{"compound": "Ba2 Ge1 Se4", "space_group": "P2_1/m, #11", "method": "PBE", "volume of the conventional unit cell (14 atoms) [Å³]": 450.2}
{"compound": "chalcopyrite-type ZnGeP2", "method": "SevenNet-0 (machine-learned potential)", "volume of the conventional unit cell (16 atoms) [Å³]": 328.1}
{"compound": "Au1 Nb4", "space_group": "Fmmm, #69", "method": "HSE06", "volume of the conventional unit cell (20 atoms) [Å³]": 351.5, "volume per atom [Å³]": 17.58}
{"compound": "C1 Hf2 Pb1", "space_group": "P6_3/mmc, #194", "method": "PBEsol", "volume of the conventional unit cell (8 atoms) [Å³]": 140.7}
{"compound": "Fe2GaAs2", "space_group": "Pm", "method": "r2SCAN", "volume of the conventional unit cell [Å³]": 92.20, "number of formula units Z": 1}
{"compound": "ordered Sc3ZnAl1.5In0.5", "space_group": "I4mm, #107", "method": "PET-MAD-S 1.6 (machine-learned potential)", "volume of the conventional unit cell (24 atoms) [Å³]": 469.6}
{"compound": "Cs1 F6 Sb1", "space_group": "R-3, #148", "method": "PBE", "volume of the conventional unit cell (hexagonal axes, Z = 3) [Å³]": 495.4}
{"compound": "Li5NiCuSi2", "space_group": "P21/m", "method": "r2SCAN", "volume of the conventional unit cell [Å³]": 234.9, "number of atoms in the cell": 18, "volume per atom [Å³]": 13.05}
{"compound": "As2 Mg2 Sr1", "space_group": "P-3m1, #164", "method": "B3LYP", "volume of the conventional unit cell [Å³]": 128.4, "number of formula units Z": 1}
{"compound": "As1 K1 Li1 Na1", "space_group": "R3m, #160", "method": "PBEsol", "volume of the conventional unit cell (hexagonal axes, 12 atoms) [Å³]": 331.5}
{"compound": "alpha-rhombohedral B", "method": "r2SCAN", "volume of the conventional unit cell (hexagonal axes) [Å³]": 260.1, "number of atoms in the cell": 36}
{"compound": "Si1 Ti3", "space_group": "Pm-3n, #223", "method": "r2SCAN", "volume of the conventional unit cell [Å³]": 123.8, "number of formula units Z": 2}